We ran SCAN on Be$_{2}$Zn$_{2}$S$_{3}$Se (space group #156) and found that its unit cell volume is 141.3 Å³, its number of formula units Z is 1 and its volume per atom is 17.66 Å³. We ran DFT (PBEsol) on HfTiN$_{2}$ (space group #59) and found that its conventional cell volume is 83.28 Å³, its number of formula units Z is 2 and its volume per atom is 10.41 Å³. When GaB3N3P (space group Pmm2) is calculated with revPBE+D3(BJ), the unit cell volume (Z = 1) is 89.81 Å³. When BaGa$_{6}$ (space group #123) is calculated with DFT (PBEsol), the cell volume (Z = 1) is 150.7 Å³.